First-principles data

ClO2F (Cc); r2SCAN+rVV10 shifted to the HSE06 gap; zero-frequency electronic refractive index 1.64; electronic dielectric constant 2.70; refractive index at 589 nm 1.67; long-wavelength birefringence 0.308; optical birefringence at 589 nm 0.330; V_d 35
C10H6Cl4GaNSe2 (P-1, No. 2); r2SCAN+rVV10 shifted to the HSE06 gap; zero-frequency electronic refractive index 2.12; electronic dielectric constant 4.50; refractive index at 589 nm 2.49; long-wavelength birefringence 0.783; optical birefringence at 589 nm 1.438; direct absorption edge (α = 1 μm⁻¹) 1.84 eV
Pb2NiWO6 (Fm-3m, No. 225); r2SCAN+U shifted to the HSE06 gap; zero-frequency electronic refractive index 2.52; electronic dielectric constant 6.35; refractive index at 589 nm 2.64; V_d 17; direct absorption edge (α = 1 μm⁻¹) 3.91 eV; calculated onset energy in excess of the band gap E_g 0.14 eV
K3Na2I3Br2 (I4/mmm); r2SCAN+rVV10 shifted to the HSE06 gap; zero-frequency electronic refractive index 1.67; electronic dielectric constant 2.78; refractive index at 589 nm 1.70; long-wavelength birefringence 0.000; optical birefringence at 589 nm 0.001; V_d 27